DFT results

Compound, Symmetry, Theory, Result
La3Au2N, "C2/c, monoclinic", r²SCAN, unscreened Drude plasma frequency ħω_p 1.96 eV; lowest unscreened intraband plasma energy over electric-field directions 1.76 eV; lowest volume plasmon energy Ep 10.98 eV; Q_LSP (−ε′/ε″) at 633 nm 0.16; solar absorptance αs (opaque) 51 %; luminous transmittance of a 10 nm thick film 51 %
YbIn(100)/ZrN(100) interface, -, r2SCAN+rVV10, work of separation 1.43 J/m^2; minimum interfacial distance 2.61 Å; ΔΦ (YbIn relative to ZrN) 1.96 eV
RbLaF4, "P4/mmm, tetragonal", r²SCAN, energy above the ground-state hull 24 meV per atom; cohesive energy Ec 5.35 eV atom⁻¹; crystallographic density Dx 4.54 g/cm3
CsNa2H3, "Immm, orthorhombic", MACE-MPA-0 (machine-learned potential), formation enthalpy -0.24 eV atom⁻¹